DFT results

MgZnZrO₄ (space group #74) was studied in r2SCAN, where its vibrational free energy (50 K) equals 66 meV/atom, its vibrational free energy (100 K) equals 64 meV/atom, its vibrational free energy (200 K) equals 57 meV/atom, its vibrational free energy (298 K) equals 41 meV/atom, its vibrational free energy (600 K) equals -41 meV/atom and its vibrational free energy (1000 K) equals -207 meV/atom. Within r2SCAN, Y2Ir7 (space group R-3m) is found to have a resistivity times mean free path along worst axis of 21.0 ×10⁻¹⁶ Ω m². Within r2SCAN, KPdBrF₂ (space group #63) is found to have a permittivity at 633 nm (ε1) of -3.3 and a permittivity at 633 nm (ε2) of 1.9. Within r2SCAN, Nb₂ZnIn (space group #139) is found to have an electrons per atom (filled shells, In 5p) of 2.6 and a band centre from the Fermi level (filled shells, In 5p) of -3.15 eV.